DFT results

AgCuRhTiO4 [#129] by r2SCAN+U => magnetic moment 1.00 μB/formula unit
Sr8Hf7VN16 [C2/m] by r2SCANh => magnetic moment 0.00 μB/formula unit
MnPdCoCu5 [#25] by GGA-PBEsol (remark: another spin order may be lower) => magnetic moment 5.11 μB/formula unit
Ta2VO6 [P42/mnm] by r2SCAN+SOC (remark: not the ground state) => magnetic moment 2.99 μB/formula unit
Se5O4 [#3] by optB86b-vdW => magnetic moment 0.00 μB/formula unit
CrRu5Si4 [#123] by HISS (remark: not the ground state) => magnetic moment 2.72 μB/formula unit
Fe3B (triiron boride) [#62] by HSE12s => magnetic moment 8.12 μB/formula unit
ScV2Ru5B2 [Cmmm] by GGA-PBE => magnetic moment 0.00 μB/formula unit